First-principles data

## LuZrPSe (R3m)
LDA (VWN) results
density of states within about 0.2 eV of the Fermi level: 0.301 states/eV per atom
mean Fermi velocity: 3.266 10⁵ m/s

## Hf2B3C (Imm2, No. 44)
r²SCAN-L results
density of states within about 0.2 eV of the Fermi level: 0.286 states/eV per atom

## TiTa2 (I4/mmm), (110) surface, 9.3 Å film
r²SCAN+SOC results
density of states within about 0.2 eV of the Fermi level: 1.411 states/eV per atom

## Al2RhRu2Ti (Cmmm, No. 65)
r²SCAN results
density of states within about 0.2 eV of the Fermi level: 0.339 states/eV per atom
Drude plasma energy (mean over directions): 4.682 eV
resistivity times mean free path, ρλ (mean over directions): 14.51 10⁻¹⁶ Ω m²